Computed values

Calculations on O vacancy in CaGe(BO3)2 in R-3 (in the growth that favours it most) with r2SCAN with HSE06 band edges yield a defect formation energy E^f for a mid-gap Fermi level of 2.46 eV. With r2SCAN+rVV10, we obtain for Bi4Te5Se in C2/m an atomic volume of 35.0 Å³ per atom.